MgAuGa (P-62m) was studied in r2SCAN meta-GGA, where its cell volume V equals 156.8 Å³ and its number of formula units Z equals 3. Within r²SCAN-L, Ti4AlN3 (P63/mmc) is found to have a cell volume V (Z = 2) of 180.4 Å³.